Calculations on HfTiN (C2/m, no. 12) with DFT (r2SCAN) yield a theoretical electronic band gap Eg with SOC included of 0.00 eV.

With hybrid DFT (HSE06), we obtain for zirconium silicon telluride (P4/nmm, no. 129) a theoretical electronic band gap Eg with SOC included of 0.00 eV.

With hybrid DFT (HSE06), we obtain for Pb2SbAt (R-3m, no. 166) a theoretical electronic band gap Eg with SOC included of 0.00 eV.

With hybrid DFT (HSE06), we obtain for K2Ga2Sn (I4/mmm, no. 139) a theoretical electronic band gap Eg with SOC included of 0.00 eV.

Calculations on Sr3Rh2Pd2Sb4 (P-3m1, no. 164) with hybrid DFT (HSE06) yield a theoretical electronic band gap Eg with SOC included of 0.00 eV.

With hybrid DFT (HSE06), we obtain for SrTiSb2 (R-3m, no. 166) a theoretical electronic band gap Eg with SOC included of 0.00 eV.

With DFT (r2SCAN), we obtain for Y6TeSe2S3 (C2/m) a theoretical electronic band gap Eg with SOC included of 0.00 eV.

With r2SCAN+rVV10, we obtain for Na3ThPa2Te6 (P-1) a theoretical electronic band gap Eg with SOC included of 0.00 eV.